DFT results

- Sc8FeCu2 in C2/m, no. 12: r2SCAN average volume per atom 20.0 Å3/atom
- Ca2TeAt2 in P-3m1, no. 164: HSE06 calculated band gap 3.20 eV
- La2YAlO in P4/mmm, no. 123: r2SCAN Re(ε) at 633 nm -9.1, imaginary part of the relative permittivity at 633 nm 20
- Mg3La3Pt2Pd(10-10) surface in P-62m, no. 189, 19.8 Å film: HSE06 (remark: doubtful: it includes the strain energy of another functional's geometry) specific surface energy 1.03 J m-2